Computed values

Sr2AlGeP in P21/m, Si on Al's site by r2SCAN+rVV10 with HSE06 band edges -> (0/+) level relative to the valence band maximum 0.49 eV, (0/+) level's depth below the conduction band minimum 0.19 eV
Ba4Ni in Pm-3m by r2SCAN -> shear modulus μ 8.0 GPa, Young's modulus (Y) 20.0 GPa, Poisson's ratio 0.25, ρ_calc 3.98 g/cm^3, bulk modulus B 13.1 GPa, universal anisotropy 0.10